First-principles data

| Formula | Space group | System | Functional | Remark | Result | measured |
|---|---|---|---|---|---|---|
| CdZn4S5 | P3m1 | +2% biaxial strain in the (0001) plane | SevenNet-l3i5+D3(BJ) (machine-learned potential) | - | energy relative to the unstrained structure 6.153 meV atom⁻¹; mean in-plane stress (negative in compression) 2.333 GPa | - |
| PbAgSF | No. 129 | - | r2SCAN+rVV10 | - | orientation-averaged dn/dp 6.69 10⁻³ per GPa; max. stress optical coefficient (SOC) 30.08 per TPa; maximum acousto-optic figure of merit M2 for longitudinal waves 17.55 10⁻¹⁵ s³/kg; highest value of the Brillouin figure n⁷p²/(ρv) 586 10⁻⁹ m² s/kg | - |
| Mg2CdSb2 | Cm | - | r2SCAN+rVV10 | - | calculated density 5.10 g/cc; energy above the convex hull of competing phases 40 meV atom⁻¹; E_coh 2.42 eV per atom; total density of states (TDOS) at EF 0.03 per eV per atom | - |
| TaLaO4 | No. 15 | - | r²SCAN | - | K0 137 GPa | - |
| HgSiN2 | P3m1 | +2.4% biaxial strain in the (11-20) plane | GGA-PBE | - | mean atomic volume 13 Å³/atom | - |
| rutile GeO2 | - | under biaxial strain of +0.5% in the (001) plane | GGA-PBEsol | - | strain perpendicular to the (001) plane -0.306 % | - |
| cubic perovskite CoCaH3 | - | - | GGA-PBEsol | - | magnetization M 0.0 μ_B/atom | - |
| Zn2MgSeTe2 | No. 119 | - | GGA-PBEsol | - | mean atomic volume 28 Å³/atom | - |
| UOS | No. 129 | - | r²SCAN | - | maximum magnetic moment on an individual atom 1.69 μB; μ_0M_s 0.00 T; energy gain of the FM state over the most stable alternative spin configuration -81.6 meV per magnetic atom | ordered moment 2 μB (PbFCl type, for U) |
| NiHfGe | No. 216 | - | GGA-PBE | - | E_form -0.7 eV per atom | - |
| TlRhNbLi | No. 216 | - | r²SCAN | without LO-TO splitting | maximum zone-center phonon frequency (no LO-TO splitting) 388 cm-1 | - |
| GaNiTa | No. 216 | - | r2SCAN+rVV10 | - | calculated density 11.20 g/cc; energy above the convex hull of competing phases -9 meV atom⁻¹; E_coh 5.82 eV per atom | - |